DFT results

crystal, symmetry, system, functional, remark, result
ScSBr, Pmmn, -, an optimally tuned hybrid (PBE-based), -, tuned short-range Hartree–Fock exchange fraction 29.4 %; second central moment of the Wannier function used in the tuning procedure 2.16 Å²
CuMnRbS2, I-4m2, -, r2SCAN meta-GGA, -, total magnetic moment per atom 0.0 μB/atom
YCoN2, P4/mmm, -, r2SCAN meta-GGA, -, average volume per atom 12 Å³ per atom
AlCu, P3m1, -, DFT (PBE), doubtful, avg. Fermi velocity v_F 7.376 10⁵ m/s
CrNbO6V, P4_2nm, -, r2SCAN meta-GGA, -, E_f -2.7 eV per atom
AuInS2, R-3m, -, G0W0 with spin-orbit coupling, -, calculated band gap E_g 2.1 eV
Ba2Cd3Sb4, C222, -, "r2SCAN, from the optical spectrum", -, plasma frequency of the conduction electrons 3.09 eV
L12 Ir3Nb, -, lattice parameters set to HfIr3 values, DFT (PBE), -, N(E) within ~0.2 eV of E_F 0.420 states/eV per atom; avg. Fermi velocity v_F 5.744 10⁵ m/s
Ni2P2Tm, I4/mmm, -, r2SCAN meta-GGA, 4f moments left out, total magnetic moment per atom 0.0 μB/atom
Br6Cs2HgPd, I4/mmm, -, HSEsol, -, calculated band gap E_g 2.3 eV
Be3B8, P-43m, no spin, DFT (PBE), -, average volume per atom 7 Å³ per atom
AlBBe, F-43m, -, r2SCAN meta-GGA, -, density 2.56 g cm⁻³; E_coh 4.61 eV per atom; N(E_F) 0.013 per eV per atom
(C3H3N3)2(I2), C2/m, -, HSE06 hybrid DFT, -, calculated band gap E_g 3.6 eV
Li2PaSe3, Immm, -, r2SCAN+rVV10, -, maximum magnetic moment on an individual atom 0.98 μB; μ_0M_s 0.00 T
BaCdAsI, P-3m1, "temperature: 300, bands: hse06, carriers: electrons, doping: 19", r2SCAN's bands fitted to HSE06's (with spin-orbit coupling), -, HSE06+SOC band gap of the bands used 1.09 eV
CrF2O2, P-42_1m, -, r2SCAN+rVV10, -, density 2.92 g cm⁻³; decomposition energy ΔE_d (compound minus competing phases) 101 meV atom⁻¹; E_coh 4.28 eV per atom
CoMnPt2O6, Cmmm, -, r2SCAN meta-GGA, -, maximum magnetic moment on an individual atom 4.02 μB; μ_0M_s 0.43 T; modulus of the electron spin polarization P(E_F) 100 %
Si6Ti2V, Fddd, -, r2SCAN meta-GGA, -, average volume per atom 13 Å³ per atom
O6Pb3Te, C2/m, -, r2SCAN meta-GGA, -, average volume per atom 16 Å³ per atom
1T-S2Ta, -, -, r2SCAN+rVV10, -, total magnetic moment per atom 0.0 μB/atom
LiSbYb, Pnma, -, r2SCAN meta-GGA, -, calculated band gap E_g 0.0 eV
Cu2GeS4Zr, Pm, -, DFT (PBE), -, total magnetic moment per atom 0.0 μB/atom
Sc2InAlO6, R3, "neutral Al vacancy, 40-atom cell", r2SCAN meta-GGA, -, calculated largest gap near E_F 3.787 eV; calculated E_LUMO − E_HOMO 0.433 eV
layered LiO2Rh, R-3m, -, DFT (PBEsol), without LO-TO splitting, ω_max(Γ) 507 1/cm